DFT results

Crystal & Space group & Case & Theory & Remark & Result \\
\hline
Co3Si & P63/mmc & +1% biaxial strain in the (10-10) plane & HISS & - & near-Fermi-level density of states (DOS, window half-width ≈ 0.2 eV) 0.440 states/eV per atom; strain energy E_s 3.522 meV/atom; mean in-plane stress (negative in compression) 5.732 GPa \\
Cs3Tl2Cl9 & R-3c & - & r²SCAN+rVV10 and r²SCAN & - & wavenumber of the most intense Raman band 274 cm⁻¹; area percentage of the strongest Raman peak 50; scattering efficiency of the most intense Raman band 990 ×10⁻⁹ per cm per sr; total Raman scattering efficiency S 2000 ×10⁻⁹ per cm per sr; average electronic dielectric constant 3.24 \\
RaCoAm2S5 & I4/mcm & - & r2SCAN & - & average atomic basin volume of radium from Bader analysis 28.3 Å^3; average atomic basin volume of cobalt from Bader analysis 12.4 Å^3; average atomic basin volume of americium from Bader analysis 19.6 Å^3; average atomic basin volume of sulfur from Bader analysis 25.5 Å^3 \\
Ba2PdAu6Si & R-3m & - & r2SCAN & metallic, and in good metals electrons carry most of the heat & ratio of bulk modulus to shear modulus 3.88; v_l 3.11 km/s; speed of sound (transverse waves) 1.36 km/s; average sound speed v_avg 1.54 km/s; Debye temperature 159 K; minimum lattice contribution to the thermal conductivity 0.39 W/(m·K) \\